Calculated properties

## NiSi3P4 [I-42m]
r2SCAN + spin-orbit coupling results
remark: The undoped crystal's own electrons and holes change the coefficient by 10 μV/K or more up to 10¹⁹ per cm³ at 600 K and up to 10²⁰ at 900 K, and the second set's often at heavier doping and lower temperature too. Those values hang on the gap, and on giving electrons and holes the same relaxation time. r2SCAN usually makes a gap too narrow. HSE06 gives these bands a gap of 0.90 eV
undoped carriers of each sign (300 K): 6.3e+15 per cm³
undoped carriers of each sign (600 K): 1.5e+18 per cm³
undoped carriers of each sign (900 K): 1.4e+19 per cm³